crystal  space group  system  method  remark  ΔE_sub [eV]
Ti2IrAl3  P63/mmc  Co_Ir, 1-in-6 replacement  r2SCAN meta-GGA  -  1.49
MgNb4O10  P1  Zr_Nb (site 4 of 4), 1-in-8 replacement  r2SCAN meta-GGA  -  -2.23
CsC2N2I3  Pmmn  Si substituting for N, 1 in 8  HSE06 hybrid DFT  doubtful: it includes the strain energy of another functional's geometry  4.06
Sr3Pd7Si2  C2/m  Bi_Si, 1-in-6 replacement  GGA-PBEsol  -  2.19
MgYAuCu  F-43m  Pd_Au, 1-in-8 replacement  r2SCAN meta-GGA  -  0.08
Pd4Ag3Cu  C2/m  Cd_Pd, 1-in-16 replacement  GGA-PBEsol  -  -0.65
HfGe2Si3N8  R-3m  In_Si, 1-in-6 replacement  BEEF-vdW  doubtful: it includes the strain energy of another functional's geometry  5.08
ilmenite-type zinc metastannate  R-3  As_Sn, 1-in-8 replacement  GGA-PBEsol  -  2.13